{"compound": "Sr2MnReO6", "space_group": "I4/mmm", "method": "PBE", "maximum local magnetic moment [Bohr magnetons]": 2.98, "μ_0M_s [T]": 0.21, "magnitude of the spin polarisation of the Fermi-level density of states [%]": 69, "FM stabilisation energy against the most favourable competing order [meV per magnetic atom]": 54, "measured": "Sr2MnReO6 (double perovskite, P21/c): saturation moment per atom = 0.28 μB (4.2 K, at 5 T)"}
{"compound": "hcp osmium", "system": "H_i[0] center, (0001)-oriented, in-plane biaxial strain of +1.5%, supercell size 36 atoms", "method": "r²SCAN", "density of states within about 0.4 eV of the Fermi energy [states/eV per atom]": 0.537}
{"compound": "Tl3SbS3", "space_group": "R3m", "method": "r²SCAN+rVV10", "ρ [g/cm³]": 7.02, "energy above the convex hull of competing phases [meV atom⁻¹]": 134, "cohesive energy of the solid [eV atom⁻¹]": 3.02}
{"compound": "ZnInGaSe4", "space_group": "I-4", "method": "DD-r²SCANH with spin-orbit coupling", "theoretical bandgap energy [eV]": 2.35}